Calculated properties

| crystal | space group | method | electron effective mass at 2° from the a axis [m_0] | electron effective mass at 5° from the b axis [m_0] |
|---|---|---|---|---|
| Cs3Mn3V4O16 | P-1 | r2SCAN+U | 3.8 | 26 |